r2SCAN gives Cs₂Ce₄Cu₄S₉ (C2/m) a magnetic moment of 0.21 μB/atom.
r2SCAN predicts that Zr₅MnBi₃ (P6̄2m) has a magnetic moment of 0.00 μB/atom.
r2SCAN gives Na6RuF12 (P-1) a magnetic moment of 0.21 μB/atom.
r2SCAN gives CrFe₃ (Cmmm) a magnetic moment of 1.71 μB/atom.
r2SCAN predicts that Co4Al5Si (C2/m) has a magnetic moment of 0.00 μB/atom.
r2SCAN gives alpha-KGdW₂O₈ a magnetic moment of 0.00 μB/atom.
r2SCAN predicts that Sc2InIrO8 (Cmmm) has a magnetic moment of 0.17 μB/atom.
HSE06+D3 predicts that ordered Cd₀.₅Zn₀.₅Te₀.₅S₀.₅ (R3m) has a magnetic moment of 0.00 μB/atom.
optB86b-vdW predicts that stannite Cu₂CoSnS₄ (remark: in its own antiferromagnetic order) has a magnetic moment of 0.00 μB/atom.
PBEsol predicts that Hf₄NbN₅ (I4/m) has a magnetic moment of 0.00 μB/atom.
r²SCAN+U predicts that YCu31O48 (R3) has a magnetic moment of 0.03 μB/atom.
r²SCAN+U predicts that Ni₃CoF₈ (C222) has a magnetic moment of 0.42 μB/atom.
r2SCAN gives La₅Ni₂Zn (I4/mcm) a magnetic moment of 0.13 μB/atom.
r²SCAN-L predicts that D019 Fe₃Ge (-1.2% uniaxial strain along [0001]) has a magnetic moment of 1.63 μB/atom. Experimentally, unstrained Fe3Ge (ε (hexagonal), P63/mmc) has a saturation moment per atom of 1.65 μB.
r2SCAN predicts that V₂NbCo₃ (P4/mmm) (remark: doubtful: it relaxed to a cell whose proportions differ from the given one's by over 8%) has a magnetic moment of 0.96 μB/atom.
PBE predicts that D022 TaPd₃ (I4/mmm) has a magnetic moment of 0.00 μB/atom.